CsCu3O2 in P-3m1, #164 was studied in r²SCAN+U, where its conventional cell volume equals 125.3 Å³, its number of atoms in the cell equals 6 and its volume per atom equals 20.89 Å³. Mn2GeO4 in Imma was studied in r²SCAN, where its conventional cell volume equals 634.5 Å³, its number of formula units Z equals 8 and its volume per atom equals 11.33 Å³. Within PET-OMat-S (machine-learned potential), ordered Sn0.5Ge2.5N4 in F-43m, #216 is found to have a conventional cell volume (56 atoms) of 606.3 Å³. Ge5SSeTe3 in Cm was studied in PET-OMat-S (machine-learned potential), where its conventional cell volume equals 522.9 Å³ and its number of formula units Z equals 2. Within r²SCAN, AmBi in R-3m, #166 is found to have a conventional cell volume (hexagonal axes, Z = 3) of 208.6 Å³. WTe2 in P63/mmc was studied in r²SCAN+rVV10, where its conventional cell volume equals 317.3 Å³ and its number of atoms in the cell equals 12. Pd6S in R-3m, #166 was studied in PBEsol, where its conventional cell volume (hexagonal axes) equals 304.3 Å³ and its number of formula units Z equals 3. Within vdW-DF3-opt1, HfSeTe in P3m1, #156 is found to have a conventional cell volume (Z = 1) of 80.85 Å³ and a volume per atom of 26.95 Å³. InAlTe3 in Cc, #9 was studied in LDA, where its conventional cell volume equals 642.6 Å³ and its number of atoms in the cell equals 20. Within r²SCAN, NdMnCuGe2 in I-4m2, #119 is found to have a conventional cell volume of 182.8 Å³ and a number of atoms in the cell of 10. W3PtS8 in P-6m2, #187 was studied in rev-vdW-DF2, where its conventional cell volume (Z = 1) equals 218.9 Å³. Within LDA, CaCu2Sn2 in C2/m, #12 is found to have a conventional cell volume (10 atoms) of 200.7 Å³ and a volume per atom of 20.07 Å³.